| compound | space group | method | result |
|---|---|---|---|
| Br5 P1 Sr4 | C2/m | GGA-PBEsol | cell volume (20 atoms) 693.9 Å³ |
| K2 Li1 O4 V1 | C2/m | r²SCAN | unit-cell volume (32 atoms) 480.6 Å³; volume per atom 15.02 Å³ |
| YRu2Cd3 | P6/mmm | HSE | unit cell volume 119.4 Å³; number of atoms in the cell 6; volume per atom 19.90 Å³ |
| CuAu-ordered InGaSb2 | - | PBE+D3(BJ) | unit cell volume 128.9 Å³; number of formula units Z 1 |
| Ca1 Ge16 Hf15 | Cm | r²SCAN | cell volume 1178 Å³; number of atoms in the cell 64 |
| beta-magnesium molybdate | C2/m | LDA | unit-cell volume 617.8 Å³; number of atoms in the cell 48; volume per atom 12.87 Å³ |
| Sc2OsNi | P4/mmm | OFR2 | volume of the unit cell 63.48 Å³; number of formula units Z 1 |
| Hf1 O8 Ti2 Zr1 | C222 | SevenNet-0 (machine-learned potential) | cell volume V 316.4 Å³; number of formula units Z 2; volume per atom 13.18 Å³ |
| Cd2SSe | P-4m2 | r²SCAN | cell volume V 108.5 Å³; number of formula units Z 1 |
| C1 Ge1 Pb1 Sn1 | P3m1 | GGA-PBEsol | conventional cell volume 177.1 Å³; number of formula units Z 2 |
| As1 Be1 Na1 | P6_3/mmc | GGA-PBE | conventional cell volume (6 atoms) 114.8 Å³; volume per atom 19.13 Å³ |
| Ca1 I8 Mg3 | P-3m1 | r²SCAN+rVV10 | unit cell volume (12 atoms) 427.1 Å³; volume per atom 35.59 Å³ |
| Ge3 Si5 | Amm2 | GGA-PBEsol | unit-cell volume 335.4 Å³; number of formula units Z 2; volume per atom 20.96 Å³ |
| tungsten diselenide (WSe2) | P-6m2 | HSE06+D3 | unit cell volume (3 atoms) 66.03 Å³ |
| Au3 Ta1 Te4 | P-43m | r²SCAN+rVV10 | unit-cell volume (8 atoms) 239.7 Å³ |
| Ca3 F8 Pb1 | Pm-3m | HSE | cell volume V 175.4 Å³; number of atoms in the cell 12 |